Calculated properties

With MS-PBEl, we obtain for TiV2Rh9 (P-3m1, #164) a unit cell volume of 163.0 Å³ and a number of formula units Z of 1.
Calculations on PdSnSe2 (R-3m) with DFT (r2SCAN) yield a unit cell volume (hexagonal axes) of 256.2 Å³, a number of formula units Z of 3 and a volume per atom of 21.35 Å³.
With PET-OMat-S (machine-learned potential), we obtain for Pt2GeSi (Pmn2_1, #31) a cell volume of 128.5 Å³ and a number of formula units Z of 2.
Calculations on Pb4V2O4(Se2O5)(SeO3)4 (Fdd2) with DFT (r2SCAN) yield a volume of the unit cell (264 atoms) of 4037 Å³.